First-principles data

r2SCAN+rVV10 run on Tl2AgSbSe4 (space group C2) finished: band center ε_5s − E_VBM of occupied Sb states = -10.71 eV, per-atom electron population of the occupied Sb(5p) states = 2.6, per-atom electron population of the occupied Se(4p) states = 4.5, band center ε_4p − E_VBM of occupied Se states = -2.61 eV
r2SCAN+rVV10 run on Tl3Ho2TmSe6 (space group C2/m) finished: band center ε_4p − E_VBM of occupied Se states = -2.78 eV
r2SCAN+rVV10 run on chalcopyrite AgInSe2 (space group I-42d) finished: band center ε_4p − E_VBM of occupied Se states = -2.85 eV
r2SCAN+rVV10 run on Pb2Br3Cl (space group C2/m) finished: band center ε_3p − E_VBM of occupied Cl states = -2.03 eV
r2SCAN+U+rVV10 run on CsTlCoI4 (space group P21/m) finished: band center ε_3d − E_VBM of occupied Co states = -3.54 eV, per-atom electron population of the occupied I(5p) states = 5.5, band center ε_5p − E_VBM of occupied I states = -1.21 eV
r2SCAN+rVV10 run on TlAgBaI4 (space group P21/m) finished: band center ε_5p − E_VBM of occupied Ba states = -12.83 eV, per-atom electron population of the occupied I(5p) states = 5.5, band center ε_5p − E_VBM of occupied I states = -1.74 eV
r2SCAN+rVV10 run on TlSrBr2Cl (space group Cmcm) finished: band center ε_3p − E_VBM of occupied Cl states = -1.97 eV
r2SCAN run on AgAlSeS (space group I212121) finished: band center ε_3p − E_VBM of occupied S states = -3.14 eV
r2SCAN+rVV10 run on PdGeTeS2 (space group C2/m) finished: band center ε_5s − E_VBM of occupied Te states = -11.07 eV, per-atom electron population of the occupied Te(5p) states = 4.0, band center ε_5p − E_VBM of occupied Te states = -2.72 eV, per-atom electron population of the occupied S(3p) states = 4.5, band center ε_3p − E_VBM of occupied S states = -2.99 eV
r2SCAN run on ZnInGaSe2S2 (space group C2) finished: band center ε_4s − E_VBM of occupied Ga states = -7.24 eV, per-atom electron population of the occupied Ga(4p) states = 1.7, per-atom electron population of the occupied Se(4p) states = 4.6, band center ε_4p − E_VBM of occupied Se states = -2.01 eV, per-atom electron population of the occupied S(3p) states = 4.8, band center ε_3p − E_VBM of occupied S states = -2.38 eV
r2SCAN+rVV10 run on K4ScPa3Te8 (space group R-3m) finished: band center ε_5f − E_VBM of occupied Pa states = -0.76 eV, per-atom electron population of the occupied Te(5s) states = 1.7, band center ε_5s − E_VBM of occupied Te states = -11.59 eV, per-atom electron population of the occupied Te(5p) states = 4.6, band center ε_5p − E_VBM of occupied Te states = -3.23 eV
r2SCAN run on Cu2SiSeS2 (space group Imm2) finished: band center ε_3p − E_VBM of occupied S states = -4.74 eV
r2SCAN+rVV10 run on CsBiBeTe3 (space group P21/m) finished: band center ε_5s − E_VBM of occupied Te states = -10.33 eV, per-atom electron population of the occupied Te(5p) states = 4.5, band center ε_5p − E_VBM of occupied Te states = -1.80 eV
r2SCAN+rVV10 run on RbLiSnSe2 (space group C2/m) finished: band center ε_4p − E_VBM of occupied Se states = -1.93 eV
r2SCAN+rVV10 run on HgIn2Te3Se (space group P1) finished: band center ε_5s − E_VBM of occupied Te states = -10.78 eV, per-atom electron population of the occupied Te(5p) states = 4.4, band center ε_5p − E_VBM of occupied Te states = -2.17 eV, per-atom electron population of the occupied Se(4p) states = 4.6, band center ε_4p − E_VBM of occupied Se states = -2.51 eV
r2SCAN+U+rVV10 run on RbTlCo2Br8 (space group P-1) finished: band center ε_3d − E_VBM of occupied Co states = -4.46 eV, per-atom electron population of the occupied Br(4p) states = 5.4, band center ε_4p − E_VBM of occupied Br states = -1.69 eV
r2SCAN+U+rVV10 run on MnGe5Cl12 (space group C2/m) finished: band center ε_3p − E_VBM of occupied Cl states = -2.68 eV
r2SCAN+U+rVV10 run on Cs2RbTiCl6 (space group C2/m) finished: band center ε_3p − E_VBM of occupied Cl states = -2.89 eV
r2SCAN+rVV10 run on In2I2Br (space group P1) finished: band center ε_4p − E_VBM of occupied Br states = -2.95 eV
r2SCAN+rVV10 run on Rb3GaCl6 (space group Cmc21) finished: band center ε_3p − E_VBM of occupied Cl states = -1.85 eV
r2SCAN+rVV10 run on BaSnCl6 (space group Cc) finished: band center ε_3p − E_VBM of occupied Cl states = -1.33 eV
r2SCAN+rVV10 run on Ba4Bi6Se13 (space group P21/m) finished: band center ε_4p − E_VBM of occupied Se states = -2.00 eV
r2SCAN+rVV10 run on K2MgPuSe4 (space group P2/m) finished: band center ε_4p − E_VBM of occupied Se states = -1.56 eV
r2SCAN+rVV10 run on CsAuThSe3 (space group Cmcm) finished: band center ε_5f − E_VBM of occupied Th states = -1.24 eV, per-atom electron population of the occupied Se(4p) states = 4.6, band center ε_4p − E_VBM of occupied Se states = -2.24 eV
r2SCAN+rVV10 run on Ba4SnSb4 (space group P42/nmc) finished: band center ε_5s − E_VBM of occupied Sb states = -8.33 eV, per-atom electron population of the occupied Sb(5p) states = 4.5, band center ε_5p − E_VBM of occupied Sb states = -1.34 eV
r2SCAN+rVV10 run on Rb3Ca2NpS6 (space group C2/m) finished: band center ε_3p − E_VBM of occupied S states = -1.62 eV
r2SCAN run on Mg2InCr3S8 (space group R-3m) finished: band center ε_3p − E_VBM of occupied S states = -2.43 eV
r2SCAN+rVV10 run on Tl3TbEr2Se6 (space group C2/m) finished: band center ε_4p − E_VBM of occupied Se states = -2.76 eV
r2SCAN+rVV10 run on Rb2NaAsCl6 (space group I4/m) finished: band center ε_3p − E_VBM of occupied Cl states = -1.90 eV
r2SCAN run on Ag8Sb5As3S16 (space group P1) finished: band center ε_4s − E_VBM of occupied As states = -10.71 eV, per-atom electron population of the occupied As(4p) states = 2.8, per-atom electron population of the occupied S(3p) states = 4.6, band center ε_3p − E_VBM of occupied S states = -3.19 eV
r2SCAN+rVV10 run on CsAgNpSe3 (space group Cmcm) finished: band center ε_5f − E_VBM of occupied Np states = -0.83 eV, per-atom electron population of the occupied Se(4p) states = 4.6, band center ε_4p − E_VBM of occupied Se states = -2.02 eV
r2SCAN+U+rVV10 run on KTlMnCl4 (space group P21/m) finished: band center ε_3d − E_VBM of occupied Mn states = -2.40 eV, per-atom electron population of the occupied Cl(3p) states = 5.6, band center ε_3p − E_VBM of occupied Cl states = -1.84 eV